Within r2SCAN+U, TlCoF5 (space group C2/c) is found to have an E_f of -2.14 eV atom⁻¹. Within r²SCAN, tetragonal MgTi2Al2 (space group P4/mbm) is found to have a mean atoms-in-molecules (AIM) charge on Ti of 0.76 e and a mean atoms-in-molecules (AIM) charge on Al of -1.43 e. Within r²SCAN, MoAgPt (space group I4mm) is found to have an E_f of 0.05 eV atom⁻¹. Within r²SCAN, rhombohedral MgZnIn2 (space group R3m) is found to have a modulus of elasticity in shear of 16.9 GPa, a Young's modulus of 45.3 GPa, a Poisson's ratio of 0.34, a ρ of 6.00 g/cm³, a bulk modulus B of 47.1 GPa and a universal elastic anisotropy index of 0.37. Within PET-MAD-S 1.6 (machine-learned potential), AgPb2GaS4 (space group Pmn21) (remark: without LO-TO splitting) is found to have a top zone-centre optical mode of 347 1/cm. Within r2SCAN+rVV10, monoclinic La6SnS5 (space group C2/m) (remark: metallic, and in good metals electrons carry most of the heat) is found to have a ratio of bulk modulus to shear modulus of 1.84, a v_l of 4.82 km s⁻¹, a shear-wave speed c_s of 2.71 km s⁻¹, an average speed of sound of 3.01 km s⁻¹, a Debye temperature of 299 K and a minimum lattice thermal conductivity of 0.63 W/m·K. orthorhombic LiGaSTe (space group I212121) was studied in GGA-PBEsol, where its min. optical phonon freq. at Γ (imag. as negative) equals 70.93 1/cm, its ε_∞ (isotropic average) equals 6.657 and its n_avg (long-wavelength limit, mean over directions) equals 2.580. trigonal In2AlAs2Sb (space group P3m1) was studied in DFT-LDA, where its min. optical phonon freq. at Γ (imag. as negative) equals 35.32 1/cm. tetragonal CuO (space group P42/m) was studied in r2SCAN+U, where its E_f equals -0.77 eV atom⁻¹. In experiments on CuO (monoclinic, C2/c), the formation enthalpy is -157.3 kJ/mol. monoclinic CaAgSbTe3 (space group P21/m) was studied in r2SCAN+rVV10, where its EFG V_zz (Ag) equals 3.01 ×10²¹ V/m², its Ag-site field-gradient asymmetry parameter equals 0.02, its EFG V_zz (Ca) equals 1.19 ×10²¹ V/m², its Ca-site field-gradient asymmetry parameter equals 0.20, its magnitude of C_Q(Ca) equals 1.18 MHz and its highest zero-field quadrupole resonance frequency of the Ca nuclei equals 0.251 MHz. orthorhombic LaPt3Ge (space group Cmcm) was studied in r²SCAN, where its EFG V_zz (Ge) equals 6.48 ×10²¹ V/m² and its Ge-site field-gradient asymmetry parameter equals 0.59. orthorhombic PdAl7 (space group Cmcm) was studied in r²SCAN, where its plasma frequency equals 7.01 eV, its r.m.s. Fermi speed equals 9.37 ×10⁵ m/s, its interconnect figure of merit ρλ equals 10.2 ×10⁻¹⁶ Ω m², its min. plasma freq. equals 6.84 eV, its largest intraband plasma frequency equals 7.25 eV and its ρλ product along the best axis equals 9.71 ×10⁻¹⁶ Ω m².